Computed values

compound; symmetry; method; average volume per atom [Å3/atom]
NdZrCrB6; Pbam; DFT-r2SCAN; 10.4
HfZrSi; P63/mmc; BEEF-vdW; 18.7